DFT results

formula  symmetry  method  result
SnRaCl6  R-3, No. 148  DFT (PBEsol)  unit-cell volume (hexagonal axes) 633.6 Å³; number of atoms in the cell 24
RuV2  I4/mmm, No. 139  DFT (LDA)  unit-cell volume 76.02 Å³; number of atoms in the cell 6
AlZnRh  I4mm, No. 107  DFT (PBEsol)  unit-cell volume 81.24 Å³; number of atoms in the cell 6
TiZnGeO5  C2/c, No. 15  DFT (r2SCAN)  unit-cell volume 388.2 Å³; number of atoms in the cell 32